Calculated properties

Q: What does MACE-MPA-0 (machine-learned potential) give for UCo6Ge6 (space group P6/mmm)?
A: The volume of the unit cell (Z = 1) is 177.1 Å³.

Task: estimate the PET-OMat-S (machine-learned potential) result for KZnAs (space group P6$_3$/mmc).
Answer: volume of the unit cell (Z = 2) 164.5 Å³

Q: What does r²SCAN+rVV10 give for LiBO$_2$ (space group C2)?
A: The volume of the unit cell (Z = 6) is 188.9 Å³.

Q: What does DFT-PBEsol give for HfZrNb$_2$Sn$_2$ (space group I4mm)?
A: The volume of the unit cell is 245.7 Å³ and the number of formula units Z is 2.

Q: What does r²SCAN+rVV10 give for KAg$_2$Te$_2$ (space group I4/mmm)?
A: The volume of the unit cell (10 atoms) is 286.9 Å³.

Q: What does DFT-r2SCAN give for Mg$_5$Pd$_4$Pt$_2$Hg (space group P4mm)?
A: The volume of the unit cell is 190.9 Å³ and the number of formula units Z is 1.

Task: estimate the r²SCAN+D3(BJ) result for Rb$_2$K$_2$Sr$_3$CaSb$_4$ (space group Fmm2).
Answer: volume of the unit cell 2059 Å³ and number of atoms in the cell 48

Q: What does r²SCAN+rVV10 give for RbHgPdCl$_5$ (space group C2/c)?
A: The volume of the unit cell is 897.6 Å³ and the number of atoms in the cell is 32.

Q: What does DFT-PBEsol give for Ga$_3$ScAl$_2$N$_6$ (space group P31m)?
A: The volume of the unit cell (Z = 1) is 137.7 Å³.

Q: What does DFT-r2SCAN give for Hf$_3$Fe$_7$Co$_2$ (space group R-3m)?
A: The volume of the unit cell (hexagonal axes) is 496.8 Å³ and the number of atoms in the cell is 36.

Task: estimate the DFT (LDA) result for Ag$_2$CdSnSTe$_3$ (space group Cm).
Answer: volume of the unit cell (16 atoms) 474.7 Å³

Task: estimate the HSEsol result for MgZnSi2P4 (space group I-4).
Answer: volume of the unit cell 313.6 Å³ and number of formula units Z 2

Task: estimate the DFT-r2SCAN result for TiNb5C5 (space group C2/m).
Answer: volume of the unit cell (22 atoms) 262.0 Å³ and volume per atom 11.91 Å³

Q: What does r²SCAN+U give for K$_3$Sr$_2$PuO$_6$ (space group C2/m)?
A: The volume of the unit cell is 419.5 Å³, the number of formula units Z is 2 and the volume per atom is 17.48 Å³.

Task: estimate the DFT-PBEsol result for TiMo (space group R-3m).
Answer: volume of the unit cell (hexagonal axes) 94.25 Å³, number of formula units Z 3 and volume per atom 15.71 Å³

Q: What does DFT-r2SCAN give for Mn3Ge (space group Pm-3m) (remark: doubtful)?
A: The volume of the unit cell (4 atoms) is 54.19 Å³.